DFT results

[r2SCAN] NaPbClF2 [Cmcm]: convex hull distance ΔE_hull = 25 meV atom⁻¹, cohesive energy per atom = 3.77 eV/atom, crystallographic density Dx = 5.32 g/cm^3, formation enthalpy with spin-orbit coupling = -2.306 eV/atom
[r2SCAN] tetragonal Sr2Mg3AlSn4 [P-4m2]: average Bader volume of Sr = 22.4 Å^3, average Bader volume of Mg = 7.9 Å^3, average Bader volume of Al = 20.2 Å^3, average Bader volume of Sn = 46.7 Å^3
[r²SCAN with spin–orbit coupling] triclinic ZnIn2Se3S [P1]: intrinsic thermopower at 900 K = -561 uV/K
[r2SCAN] rhombohedral Ti4Co6Rh2In3Ge [R-3m]: volume = 14 Å³ per atom